DFT results

Crystal	Symmetry	Method	Remark	Result
GaAl4Sb5	Imm2	r2SCAN+SOC	The undoped crystal's own electrons and holes change the coefficient by 10 μV/K or more up to 10¹⁸ per cm³ at 900 K, and the second set's often at heavier doping and lower temperature too. Those values hang on the gap, and on giving electrons and holes the same relaxation time. r2SCAN usually makes a gap too narrow. HSE06 gives these bands a gap of 1.38 eV	carrier concentration n = p in the undoped material at 600 K 1e+15 cm⁻³; carrier concentration n = p in the undoped material at 900 K 7.9e+16 cm⁻³
Nb2Ru3Sn2	R3m	r2SCAN+SOC	The undoped crystal's own electrons and holes change the coefficient by 10 μV/K or more up to 10¹⁸ per cm³ at 300 K, up to 10¹⁹ at 600 K and up to 10²⁰ at 900 K, and the second set's often at heavier doping and lower temperature too. Those values, of which some even have their sign reversed, hang on the gap, and on giving electrons and holes the same relaxation time. HSE06 gives these bands a gap of 0.69 eV	carrier concentration n = p in the undoped material at 300 K 1.4e+17 cm⁻³; carrier concentration n = p in the undoped material at 600 K 5.8e+18 cm⁻³; carrier concentration n = p in the undoped material at 900 K 2.8e+19 cm⁻³